Computed values

crystal; theory; Seebeck coefficient α with DOS-proportional scattering at an n-type doping level of 10²¹ cm⁻³ and 600 K [uV/K]; Seebeck coefficient at 600 K and a hole concentration of 10²¹ cm⁻³ with a scattering rate proportional to the density of states [uV/K]
pyrite-type PtP2; Boltzmann transport with scattering in proportion to the density of states (r2SCAN's bands fitted to HSE06's, with spin-orbit coupling); -71; 38